DFT results

InAl2PAs2 (Imm2, #44) | PBE | unit cell volume (12 atoms) 292.9 Å³ | volume per atom 24.41 Å³
InGaSbAs (P3m1, #156) | r2SCAN+rVV10 | unit cell volume 113.2 Å³ | number of formula units Z 1
HfSb2 (P4/nmm, #129) | MS-B86bl | unit cell volume 143.0 Å³ | number of formula units Z 2
BiSbS4 (P1, #1) | rev-vdW-DF2 | unit cell volume 283.4 Å³ | number of atoms in the cell 12 | volume per atom 23.62 Å³
LiKSO4 (I-4, #82) | r2SCAN | unit cell volume (14 atoms) 220.5 Å³
BaZrPbO5 (C2/c) | HSE06 | unit cell volume 535.6 Å³ | number of atoms in the cell 32 | volume per atom 16.74 Å³
Ta6MoPt (I4/mmm) | r2SCAN | unit cell volume 276.0 Å³ | number of atoms in the cell 16
MgCdPtO4 (Imma) | r2SCAN | unit cell volume 340.4 Å³ | number of formula units Z 4
Zn2MnSnO6 (C2) | r2SCAN+U+rVV10 | unit cell volume 1792 Å³ | number of formula units Z 16 | volume per atom 11.20 Å³
IrAlO4 (Cmmm, #65) | r2SCAN+rVV10 | unit cell volume 117.1 Å³ | number of atoms in the cell 12
Nb4Mo3Ru (Pmmm) | MACE-MPA-0 (machine-learned potential) | unit cell volume (Z = 1) 133.4 Å³ | volume per atom 16.68 Å³
MgHfO3 (R-3) | MS0 | unit cell volume (hexagonal axes) 340.3 Å³ | number of formula units Z 6